Calculated properties

Calculations on rhombohedral LuSb2Y [R-3m] with DFT-r2SCAN yield a calculated bandgap of 0.0 eV. With DFT-r2SCAN, we obtain for trigonal PdTe5 [P-3m1] a calculated bandgap of 0.0 eV. With DFT-PBE, we obtain for the (11-20) face of trigonal copper indium sulfide (CuInS2) [P3m1] (film 7.9 angstroms in thickness) a calculated bandgap of 0.4 eV. When bulk CuInS2 (I-42d) is measured, the band gap is 1.53 eV (bulk). With DFT-HSE06, we obtain for GeMg2Se3 [P-3m1] a calculated bandgap of 1.5 eV.